Within PET-OMat-S (machine-learned potential), Al1 Hf1 N1 in #129 is found to have a lowest q = 0 optical phonon frequency ν_opt (minus sign if imaginary) of 116.2 1/cm.
Ge1 H2 Mg1 O4 in #4 was studied in r2SCAN+rVV10, where its magnetic moment per atom equals 0.00 Bohr magnetons per atom.
Sc2Zn3 in Cmcm was studied in r2SCAN, where its average volume per atom equals 17.9 Å3/atom.
Nd1 Te3 in #63 was studied in r2SCAN, where its interlayer sliding barrier equals 1.96 meV/Å^2 and its energy barrier for interlayer sliding at the more resistant gap if two exist equals 1.96 meV/Å^2.
VPt4Zn3 in P4/mmm was studied in r2SCAN, where its V_zz at the V nucleus equals 3.25 ×10²¹ V/m², its V quadrupolar coupling constant C_Q (absolute value) equals 4.09 MHz and its V NQR frequency ν_NQR (highest line) equals 0.874 MHz.
epsilon-Fe2N(10-10) surface in #162 (Fe2N termination above Fe2N and Fe2N) was studied in r2SCAN, where its outward relaxation of surface Fe atoms relative to the slab center equals -0.19 Å and its outward relaxation of surface N atoms relative to the slab center equals 0.04 Å.
The (10-11) surface of LiFe6Ge4 in R-3m (ending in half a plane of Li over FeGe) was studied in r2SCAN, where its work function equals 4.18 eV.
Within r2SCAN+rVV10, MoP (0001) grown on Tc (0001), fit 2 is found to have a work of separation (WoS) of 5.33 J m⁻², a shortest nearest-neighbor distance across the interface of 2.51 Å and a V_CPD of -0.511 eV.
CaScGa2 in P4/mmm was studied in r2SCAN, where its ε′(633 nm) equals 3.2 and its imaginary part of the dielectric function at 633 nm equals 25.
Within r2SCAN+rVV10, In4 Pb1 S7 in #31 is found to have an energy above the convex hull of 76 meV per atom, an energy of cohesion of 3.63 eV per atom, a density ρ of 4.55 g/cm3 and a spin-orbit-corrected formation energy per atom of -0.676 eV per atom.
LiTl2IrCl6 in P-3m1 was studied in r2SCAN+rVV10, where its V_zz at the Cl nucleus equals 17.6 ×10²¹ V/m², its EFG asymmetry parameter η at the Cl site equals 0.11, its Cl quadrupolar coupling constant C_Q (absolute value) equals 34.7 MHz and its Cl NQR frequency ν_NQR (highest line) equals 17.4 MHz.
I6 K2 Li1 Na3 in #12 was studied in r2SCAN+rVV10, where its energy above the convex hull equals 29 meV per atom, its energy of cohesion equals 2.80 eV per atom, its density ρ equals 3.60 g/cm3 and its spin-orbit-corrected formation energy per atom equals -1.485 eV per atom.
Ag2 Ge1 S2 Se2 Sr1 in #5 was studied in r2SCAN, where its single-crystal elastic constant C11 equals 75.0 GPa, its single-crystal elastic constant C12 equals 35.9 GPa, its single-crystal elastic constant C13 equals 37.6 GPa, its single-crystal elastic constant C22 equals 48.8 GPa, its single-crystal elastic constant C23 equals 35.6 GPa and its single-crystal elastic constant C33 equals 73.8 GPa.
antiperovskite La3InO in #221 was studied in r2SCAN+rVV10, where its bulk modulus K equals 73 GPa.
Within r2SCAN, Bi1 La1 O4 in #15 is found to have a first moment of the normalized lanthanum partial phonon density of states of 137 1/cm, a first moment of the normalized bismuth partial phonon density of states of 146 1/cm and a first moment of the normalized oxygen partial phonon density of states of 379 1/cm.
Within HSE06, a vanadium self-interstitial in Ga1 O4 V1 in #12 is found to have a charge-state transition level (3+/+) referenced to the VBM of 2.18 eV and a charge-state transition level (3+/+) under the CBM of 1.53 eV.